compound & space group & functional & result \\
\hline
MgBeGe$_{2}$P$_{4}$ & I$\bar{4}$ & rSCAN & conventional cell volume 314.2 Å³; number of formula units Z 2; volume per atom 19.64 Å³ \\
1T-NbS$_{2}$ & - & r²SCAN+D3(BJ) & unit cell volume (3 atoms) 57.52 Å³; volume per atom 19.17 Å³ \\
Hf$_{3}$ScP$_{2}$ & P$\bar{4}$m2 & PET-OMat-S (machine-learned potential) & unit cell volume (Z = 1) 106.6 Å³ \\
double perovskite NaBa$_{2}$IO$_{6}$ & - & GGA-PBE & cell volume 602.0 Å³; number of atoms in the cell 40 \\